| Compound | Symmetry | Case | Method | Remark | Result |
|---|---|---|---|---|---|
| CaPt3Cu2 | P6/mmm | on the lattice of BaPt3Cu2 | TM | - | calculated band-gap energy 0.00 eV |
| RbLiSnCl6 | P312 | +1.6% biaxial strain in the (0001) plane | HSE06 hybrid DFT | without LO-TO splitting | highest-frequency Γ mode without LO–TO splitting 314 1/cm |
| Cr3La/a-Al2O3 | - | - | r2SCAN with HSE06 band edges | a learned potential made the glass; doubtful | p-type Schottky barrier 5.017 eV |
| RbTlPbO3 | P21/m | - | r2SCAN meta-GGA | - | electron m* (∥ b) 0.38 mₑ; electron effective mass me* at 15° to [101] 0.63 mₑ; electron effective mass me* at 2° to [10−1] 1.1 mₑ |